Computed values

| formula | symmetry | functional | remark | result |
|---|---|---|---|---|
| InPtRh₂ | I4/mmm | GGA-PBEsol | doubtful | Drude plasma energy (along c) 3.461 eV |
| PtCu₂Nb | P4/mmm | GGA-PBEsol | doubtful | Drude plasma energy (along c) 4.159 eV; resistivity times mean free path, ρλ (along c) 9.338 10⁻¹⁶ Ω m² |